Calculated properties

compound  symmetry  case  theory  remark  result  experiment
Al4SiO8  C2/m  -  hybrid DFT (HSE06)  -  calculated minimum direct band gap 6.68 eV  Al4SiO8 (mullite, Pbam): band gap = 7.7 eV (single crystal, electron energy loss)
Zr2Ru4Ga3  C2/m  -  DFT (r2SCAN)  -  mean Zr Bader volume 12.5 Å^3; mean Ru Bader volume 18.4 Å^3; mean Ga Bader volume 13.5 Å^3  -
RuO2  Pa-3  V substituting for Ru, 1 in 8  SOGGA  -  D(E) averaged from about 0.4 eV below to about 0.4 eV above E_F 0.620 states/eV per atom  -
Mg2Ag3Ga  Cmmm  -  DFT (r2SCAN)  -  D(E_F) 0.23 per eV per atom  -
chalcopyrite CdSiAs2  -  arsenic interstitial, at the chemical potential limit most favorable to the defect  r2SCAN with HSE06 band edges  -  defect formation energy of the +3 charge state for E_F at the valence band edge 2.44 eV; defect formation energy of the +2 charge state for E_F at the valence band edge 2.21 eV; defect formation energy of the +1 charge state for E_F at the valence band edge 2.06 eV; defect formation energy of the 0 charge state for E_F at the valence band edge 2.89 eV; defect formation energy of the -1 charge state for E_F at the valence band edge 3.93 eV; defect formation energy of the -2 charge state for E_F at the valence band edge 6.29 eV  -
ordered Mg0.5Cd0.5Te  Pmc2_1  fluorine incorporated on the tellurium sublattice, under growth conditions most conducive to the defect, on the 2a site at (0, 0.16, 0.63)  r2SCAN+rVV10 with HSE06 band edges  -  defect formation energy of the +1 charge state for E_F at the valence band edge 0.44 eV; defect formation energy of the 0 charge state for E_F at the valence band edge 2.40 eV; defect formation energy of the -1 charge state for E_F at the valence band edge 3.53 eV; defect formation energy of the -2 charge state for E_F at the valence band edge 6.53 eV  -
Rb2LiPdF6  I4/mmm  -  DFT (r2SCAN)  -  m_e* (∥ ab) 35 m0; electron effective mass along [001] 36 m0  -
Sr9Sn3O2  P-3m1  -  DFT (r2SCAN)  -  average volume per atom 31 Å³ per atom  -
KMgN3O6  R3  -  DFT-PBEsol  doubtful  hole effective mass (harmonic mean over directions) 4.257 m0  -
TaSe2  R-3m  -  r2SCAN+rVV10  -  interband ε_2 at 0.5 eV 11; interband ε_2 at 0.75 eV 13; interband ε_2 at 1 eV 14; interband ε_2 at 1.25 eV 14; interband ε_2 at 1.5 eV 9.2; interband ε_2 at 2 eV 3.7  -
CsP2IO8  C2/m  -  DFT (r2SCAN)  -  calculated smallest direct gap including spin–orbit coupling (SOC) 2.84 eV  -
Rb3Sc3TiSe8  R-3m  -  r2SCAN+rVV10  -  m_e* 1.70 m0  -